When Ti3PdN [Pm-3m] is calculated with r2SCAN, the nearest neighbours (Ti–N) is 2.05 Å and the nearest neighbours (Ti–Pd) is 2.89 Å.
When Mg2HgZn2Te5 [R3m] is calculated with optB88-vdW, the mean electron mass is 0.06 electron masses.
We ran r2SCAN on Cu4ZrS4 [I-42m, tetragonal] and found that its lattice constant a is 5.545 Å, its lattice constant c is 10.74 Å, its density is 4.762 g/cm³, its mean distance to the nearest neighbour is 2.323 Å, its shortest distance from Zr to its first shell of neighbours is 2.404 Å and its longest distance from Zr to its first shell of neighbours is 2.404 Å.
We ran r2SCAN on Ta4GaC2 [Cmcm] and found that its mean interband ε2 from 800 to 2500 nm is 38.
When Tb_Sm in Sm2O2(CN2) [P-3m1, trigonal] is calculated with r2SCAN with HSE06 band edges, the unpaired electrons outside 4f shells (charge 0) is 0.00, the unpaired electrons outside 4f shells (charge -1) is 1 and the unpaired electrons outside 4f shells (charge -2) is 0.00.
We ran r2SCAN on La2NiIn8 [P4/mmm, tetragonal] and found that its interband ε2 (0.5 eV) is 77, its interband ε2 (0.75 eV) is 50, its interband ε2 (1 eV) is 38, its interband ε2 (1.25 eV) is 36, its interband ε2 (1.5 eV) is 34 and its interband ε2 (2 eV) is 27.
We ran r2SCAN on Mg2RhAu [P4/mmm, tetragonal] and found that its resistivity rise at 300 K is 0.36 % per K, its resistivity at 77 K is 1.1 μΩ cm, its resistivity of 8nm wire along best of three axes at 300 K is 21 μΩ cm, its current weighted mean free path at 300 K is 29 nm, its Drude lifetime at 300 K is 28 fs and its electronic thermal conductivity by Wiedemann Franz at 300 K is 120 W/(m K).
When MgIn2P2 [P6_3/mmc, hexagonal] (at 300 K) is calculated with r2SCAN, the frequency below which heat is carried (50%) is 48 cm-1 and the frequency below which heat is carried (90%) is 136 cm-1.
We ran r2SCAN+U on Ni2Fe3P6TeO24 [R3, rhombohedral] (remark: without LO-TO splitting) and found that its top optical phonon is 1230 cm⁻¹.
We ran BEEF-vdW on Mn2IrGa [P4/mmm] (remark: not the ground state; doubtful: the average over energy may be far from the value at the Fermi level itself, and can even change the other way) and found that its density of states within about 0.4 eV of the Fermi level is 0.843 states/eV per atom and its spin polarisation near the Fermi level is 2.30 %.
When Te_Cr (q = 0) in SnCr2Te4 [I4_1/amd, tetragonal] (28-atom cell, from the pure elements) is calculated with r2SCAN+rVV10 (remark: doubtful: it includes the strain energy of another functional's geometry), the defect formation energy is 1.60 eV.
When La2SeCl2 [R-3m, rhombohedral] is calculated with r2SCAN+D4, the energy of formation is -2.41 eV per atom.